DFT results

crystal; space group; method; isotropically averaged linear thermal expansion coefficient (TEC) at 300 K [ppm/°C]; Grüneisen coefficient at a temperature of 300 K; Cp at 300 K [J/(mol K)]; entropy at 298.15 K [J/(mol K)]
rhombohedral YGa3O6; R3, rhombohedral; PBEsol; 7.220; 1.251; 195.9; 188.5